With r²SCAN shifted to the HSE06 gap, we obtain for the bismuth indium tin oxide BiInSnO₆ (P4₂nm, no. 102) a computed energy difference ΔE (absorption onset minus band gap) of 0.71 eV, a threshold energy for direct absorption of 10 per micrometer of 3.17 eV, an α_dir(589 nm) of 2.4 per μm and a η_max of an ideal 0.5 μm thick solar cell (direct transitions only) of 13.5 %. Calculations on PdCr2O6 (Pnnm) with r²SCAN+U shifted to the HSE06 gap yield a computed energy difference ΔE (absorption onset minus band gap) of 0.02 eV, a threshold energy for direct absorption of 10 per micrometer of 2.21 eV, an α_dir(589 nm) of 0.00 per μm and a η_max of an ideal 0.5 μm thick solar cell (direct transitions only) of 19.4 %. Calculations on the yttrium bismuth ruthenium oxide Y₃BiRu₄O₁₄ (R-3m, no. 166) with r²SCAN shifted to the HSE06 gap yield a computed energy difference ΔE (absorption onset minus band gap) of 0.16 eV, a threshold energy for direct absorption of 10 per micrometer of 1.73 eV, an α_dir(589 nm) of 31 per μm and a η_max of an ideal 0.5 μm thick solar cell (direct transitions only) of 26.1 %. With r²SCAN shifted to the HSE06 gap, we obtain for the strontium zinc fluoride SrZnF₆ (P-1, no. 2) a computed energy difference ΔE (absorption onset minus band gap) of 0.13 eV, a threshold energy for direct absorption of 10 per micrometer of 2.42 eV, an α_dir(589 nm) of 0.00 per μm and a η_max of an ideal 0.5 μm thick solar cell (direct transitions only) of 14.5 %. Calculations on the potassium silver cerium chloride KAg₂CeCl₈ (P-1, no. 2) with r²SCAN+rVV10 shifted to the HSE06 gap yield a computed energy difference ΔE (absorption onset minus band gap) of 0.00 eV, a threshold energy for direct absorption of 10 per micrometer of 0.48 eV and a η_max of an ideal 0.5 μm thick solar cell (direct transitions only) of 13.6 %. With r²SCAN+rVV10 shifted to the HSE06 gap, we obtain for BiSeI (P2₁/m, no. 11) a computed energy difference ΔE (absorption onset minus band gap) of 0.37 eV, a threshold energy for direct absorption of 10 per micrometer of 2.72 eV, an α_dir(589 nm) of 0.22 per μm and a η_max of an ideal 0.5 μm thick solar cell (direct transitions only) of 15.0 %. Calculations on AuSbS₃ (P2₁/c, no. 14) with r²SCAN+rVV10 shifted to the HSE06 gap yield a computed energy difference ΔE (absorption onset minus band gap) of 0.36 eV, a threshold energy for direct absorption of 10 per micrometer of 2.12 eV, an α_dir(589 nm) of 9.3 per μm and a η_max of an ideal 0.5 μm thick solar cell (direct transitions only) of 21.9 %. With r²SCAN shifted to the HSE06 gap, we obtain for LaPtCrO6 (P-31c) a computed energy difference ΔE (absorption onset minus band gap) of 0.05 eV, a threshold energy for direct absorption of 10 per micrometer of 1.13 eV, an α_dir(589 nm) of 11 per μm and a η_max of an ideal 0.5 μm thick solar cell (direct transitions only) of 29.5 %. With r²SCAN shifted to the HSE06 gap, we obtain for Mg2MnN3 (Cmc21) a computed energy difference ΔE (absorption onset minus band gap) of 0.00 eV, a threshold energy for direct absorption of 10 per micrometer of 2.92 eV, an α_dir(589 nm) of 5.3 per μm and a η_max of an ideal 0.5 μm thick solar cell (direct transitions only) of 25.6 %. With r²SCAN shifted to the HSE06 gap, we obtain for Cu₂Mg₃(PO₄)₃ (C2/c, no. 15) a computed energy difference ΔE (absorption onset minus band gap) of 0.01 eV, a threshold energy for direct absorption of 10 per micrometer of 5.57 eV, an α_dir(589 nm) of 0.00 per μm and a η_max of an ideal 0.5 μm thick solar cell (direct transitions only) of 8.1 %. Calculations on RhPSe (Pca2₁, no. 29) with r²SCAN shifted to the HSE06 gap yield a computed energy difference ΔE (absorption onset minus band gap) of 0.48 eV, a threshold energy for direct absorption of 10 per micrometer of 2.28 eV, an α_dir(589 nm) of 0.00 per μm and a η_max of an ideal 0.5 μm thick solar cell (direct transitions only) of 13.7 %. With r²SCAN shifted to the HSE06 gap + SOC, we obtain for intermetallic Cs₄MgCdPb₂ (C2/m, no. 12) a computed energy difference ΔE (absorption onset minus band gap) of 0.36 eV, a threshold energy for direct absorption of 10 per micrometer of 1.17 eV, an α_dir(589 nm) of 51 per μm and a η_max of an ideal 0.5 μm thick solar cell (direct transitions only) of 7.2 %. With r²SCAN shifted to the HSE06 gap + SOC, we obtain for the thallium barium selenide Tl₂BaSe₂ (R-3m, no. 166) a computed energy difference ΔE (absorption onset minus band gap) of 0.28 eV, a threshold energy for direct absorption of 10 per micrometer of 2.49 eV, an α_dir(589 nm) of 1.1 per μm and a η_max of an ideal 0.5 μm thick solar cell (direct transitions only) of 20.5 %. With r²SCAN+rVV10 shifted to the HSE06 gap, we obtain for LiCdTeI (R3m, no. 160) a computed energy difference ΔE (absorption onset minus band gap) of 0.02 eV, a threshold energy for direct absorption of 10 per micrometer of 2.95 eV, an α_dir(589 nm) of 0.00 per μm and a η_max of an ideal 0.5 μm thick solar cell (direct transitions only) of 15.4 %. With r²SCAN shifted to the HSE06 gap, we obtain for SrP5 (P21) a computed energy difference ΔE (absorption onset minus band gap) of 0.13 eV, a threshold energy for direct absorption of 10 per micrometer of 1.78 eV, an α_dir(589 nm) of 15 per μm and a η_max of an ideal 0.5 μm thick solar cell (direct transitions only) of 28.2 %. Calculations on Rb2AuBi (Cmcm) with r²SCAN+rVV10 shifted to the HSE06 gap yield a computed energy difference ΔE (absorption onset minus band gap) of 0.41 eV, a threshold energy for direct absorption of 10 per micrometer of 2.12 eV, an α_dir(589 nm) of 6.8 per μm and a η_max of an ideal 0.5 μm thick solar cell (direct transitions only) of 21.0 %. Calculations on the cadmium zinc sulfide CdZnS₂ (Pna2₁, no. 33) with r²SCAN shifted to the HSE06 gap yield a computed energy difference ΔE (absorption onset minus band gap) of 0.04 eV, a threshold energy for direct absorption of 10 per micrometer of 4.01 eV, an α_dir(589 nm) of 0.00 per μm and a η_max of an ideal 0.5 μm thick solar cell (direct transitions only) of 8.2 %. Calculations on Ag₂InGaTe₂Se₂ (C2, no. 5) with r²SCAN+rVV10 shifted to the HSE06 gap yield a computed energy difference ΔE (absorption onset minus band gap) of 0.06 eV, a threshold energy for direct absorption of 10 per micrometer of 2.35 eV, an α_dir(589 nm) of 7.1 per μm and a η_max of an ideal 0.5 μm thick solar cell (direct transitions only) of 30.8 %. Calculations on Na3Ba2SrBiSb2 (Amm2) with r²SCAN+rVV10 shifted to the HSE06 gap yield a computed energy difference ΔE (absorption onset minus band gap) of 0.20 eV, a threshold energy for direct absorption of 10 per micrometer of 2.02 eV, an α_dir(589 nm) of 12 per μm and a η_max of an ideal 0.5 μm thick solar cell (direct transitions only) of 27.7 %. Calculations on BaSr₃Sb₂O (I4mm, no. 107) with r²SCAN+rVV10 shifted to the HSE06 gap yield a computed energy difference ΔE (absorption onset minus band gap) of 0.02 eV, a threshold energy for direct absorption of 10 per micrometer of 2.50 eV, an α_dir(589 nm) of 4.9 per μm and a η_max of an ideal 0.5 μm thick solar cell (direct transitions only) of 32.3 %. With r²SCAN shifted to the HSE06 gap + SOC, we obtain for LaBiOTe₂ (P4/nmm, no. 129) a computed energy difference ΔE (absorption onset minus band gap) of 0.06 eV, a threshold energy for direct absorption of 10 per micrometer of 0.64 eV and a η_max of an ideal 0.5 μm thick solar cell (direct transitions only) of 9.3 %. With r²SCAN+rVV10 shifted to the HSE06 gap, we obtain for the chromium titanium vanadium oxide CrTiV₂O₁₀ (P-4m2, no. 115) a computed energy difference ΔE (absorption onset minus band gap) of 0.29 eV, a threshold energy for direct absorption of 10 per micrometer of 3.45 eV, an α_dir(589 nm) of 0.00 per μm and a η_max of an ideal 0.5 μm thick solar cell (direct transitions only) of 5.9 %. With r²SCAN+rVV10 shifted to the HSE06 gap, we obtain for LiPuSbS4 (Imma) a computed energy difference ΔE (absorption onset minus band gap) of 0.22 eV, a threshold energy for direct absorption of 10 per micrometer of 1.39 eV, an α_dir(589 nm) of 4.6 per μm and a η_max of an ideal 0.5 μm thick solar cell (direct transitions only) of 22.8 %. Calculations on intermetallic Hf₂Ni₂InBi (I-42d, no. 122) with r²SCAN shifted to the HSE06 gap + SOC yield a computed energy difference ΔE (absorption onset minus band gap) of 0.47 eV, a threshold energy for direct absorption of 10 per micrometer of 1.23 eV, an α_dir(589 nm) of 46 per μm and a η_max of an ideal 0.5 μm thick solar cell (direct transitions only) of 4.2 %.